DFT results

At the HSE06 level, AlSn2MgCa in I-4m2, #119 (remark: doubtful: it includes the strain energy of another functional's geometry) shows an E_f of -0.27 eV/atom. At the r2SCAN level, CuAg2P4O12 in C2/c, #15 shows a density-of-states mass of conduction electrons of 16 m0, an effective conduction band density of states (300 K) of 1.6e+21 per cm³, an energy offset of the next same-spin conduction band of 0.00 eV, an energy of the opposite-spin conduction band minimum above the CBM of 2.01 eV, a valence-band hole effective mass of 5.1 m0 and a valence-band density-of-states effective mass of 9.8 m0. According to r2SCAN+rVV10, C18H18Br2N2O2 in P-1, #2 has a Vzz(O) of -15.1 ×10²¹ V/m², a ηQ(O) of 0.29, a magnitude of CQ(O) of 9.37 MHz, a highest NQR transition frequency for O of 2.77 MHz, a Vzz(N) of -7.17 ×10²¹ V/m² and a ηQ(N) of 0.36. At the r2SCAN level, PdAg2O2 in C2/m, #12 shows an elastic constant C11 of 147 GPa, an elastic constant C12 of 50.9 GPa, an elastic constant C13 of 91.0 GPa, an elastic constant C22 of 222 GPa, an elastic constant C23 of 95.6 GPa and an elastic constant C33 of 156 GPa. At the r2SCAN+rVV10 level, TiN(001) on ZrO2(001) (baddeleyite structure) (remark: this method failed a lab check: a work of adhesion's change between two substrates) shows a W_sep of 1.06 J/m^2, a work of adhesion (capped at twice the metal surface energy) of 1.06 J/m^2 and an equilibrium contact angle of 114 degrees. At the MVS level, InKS in Cmcm, #63 shows an electron effective mass m* of 0.20 m0. At the HSE06 level, Ca2SrSe3 in P-3m1, #164 shows a calculated E_gap of 2.97 eV. At the r2SCAN level, B19 AuTi in Pmma, #51 (T = 600 K) shows a 3rd-order/2nd-order force ratio in percent for thermal displacements with classical statistics of 28, a Γ_4ph as a percentage of Γ_total for heat-carrying phonons of 19 and a percentage contribution of tunneling to thermal conductivity of 3.